Simulation summary

compound  space group  case  method  remark  result
Cs2ReO2S2  C2/c, #15  -  r2SCAN+rVV10 shifted to the HSE06 gap  -  refractive index at 589 nm at 3° to the c axis 1.19; real part of the refractive index for E ∥ b at 589 nm 1.39; refractive index nearly perpendicular to (100) at a wavelength of 589 nm 1.92
AlP0.8125Sb0.1875/AlP on AlP0.8125Sb0.1875(110)  -  -  HSE06 + SOC  -  Ec(AlP) - Ec(AlP0.8125Sb0.1875) -0.0147 eV; Ev(AlP0.8125Sb0.1875) - Ev(AlP) 0.522 eV; calculated band gap Eg of AlP0.8125Sb0.1875 1.60 eV; calculated band gap Eg of AlP 2.11 eV
Rb2CdZn2S4  C2/m, #12  -  r2SCAN+rVV10 shifted to the HSE06 gap  -  absorption threshold for vertical transitions at α = 1 μm⁻¹ 3.64 eV; calculated energy difference ΔE (absorption onset minus band gap) 0.63 eV; absorption threshold for vertical transitions at α = 10 μm⁻¹ 4.36 eV; direct optical absorption coefficient α at λ = 589 nm 0.00 per μm; maximum theoretical PV efficiency for a 0.5-micrometer-thick absorber (direct absorption only) 0.8 %
Hf2Co2Ni  Immm, #71  -  r2SCAN  -  average QTAIM atomic volume of Hf 14.0 Å3; average QTAIM atomic volume of Co 15.3 Å3; average QTAIM atomic volume of Ni 14.9 Å3
Hf4Al2CN  P-3m1, #164  -  r2SCAN  -  D(EF) 0.37 per eV per atom
Cu2SiSe3  Cm, #8  Cm order with 50% unlike pairs  r2SCAN  -  cell volume per atom 20.9 Å^3/atom
SrBi2SnO6  R3, #146  -  r2SCAN  -  highest linear electro-optical (Pockels) coefficient 23.2 pm/V; max. electro-optic FOM (n³r) 266 pm/V; maximum n³r/ε with ε along the applied field 7.91 pm/V
CuNiSeS  R3m, #160  -  r2SCAN + SOC  -  μ_orb of Ni (spins ∥ b) 0.074 μB; μ_orb of S (spins ∥ b) -0.003 μB
CaAl2Cl8  I41/acd, #142  -  HSE06  -  calculated direct band gap 6.95 eV; calculated band-gap energy (incl. SOC) 6.92 eV
NH4B6PO10(OH)4·H2O  P-1, #2  -  r2SCAN+rVV10  -  45 component of the elastic stiffness tensor in Voigt notation -13.8 GPa; 46 component of the elastic stiffness tensor in Voigt notation 10.3 GPa; 56 component of the elastic stiffness tensor in Voigt notation -11.8 GPa
CeCoC2  Amm2  -  r2SCAN  -  compression modulus 153 GPa
ytterbium hexaboride  Pm-3m, #221  -  r2SCAN + SOC  The undoped crystal's own electrons and holes change the coefficient by 10 μV/K or more up to 10²¹ per cm³ at 300 K, up to 10²¹ at 600 K and up to 10²¹ at 900 K, and the second set's often at heavier doping and lower temperature too. Those values, of which some even have their sign reversed, hang on the gap, and on giving electrons and holes the same relaxation time. r2SCAN usually makes a gap too narrow; The holes are so heavy that they may hop rather than move in bands, which the calculation assumes  intrinsic conductivity normalised by the relaxation time τ at 300 K 28 ×10¹⁸ per Ω m s; intrinsic conductivity normalised by the relaxation time τ at 600 K 73 ×10¹⁸ per Ω m s; intrinsic conductivity normalised by the relaxation time τ at 900 K 120 ×10¹⁸ per Ω m s